Calculated properties

Hf₃CoGe₃ [C2/m] by r2SCAN -> magnetic moment per formula unit 0.00 μB
RbK₃Lu₃HfO₇N [Pmc2₁] by r²SCAN+rVV10 -> total moment μ_tot 0.00 μB per formula unit
LuCo₄B₄ [P4₂2₁2] by r2SCAN (remark: the magnetic order is undecided) -> total magnetic moment per formula unit 0.00 μB
LiAgAs₂Te₄ [P2₁/m] by r²SCAN+rVV10 -> total magnetic moment 0.00 μB per formula unit
CuInF₆ [C2/m] by r²SCAN+rVV10 -> magnetic moment 0.00 μB per formula unit
Cr3Te [Fm-3m] by PW91 (remark: doubtful) -> total magnetic moment 0.02 μB per formula unit
CsAsCl4 [Pbcm] by r2SCAN -> magnetic moment 0.00 μB/formula unit
tetragonal BaFe2As2 [I4/mmm] by PBE -> total magnetic moment 0.00 μB/formula unit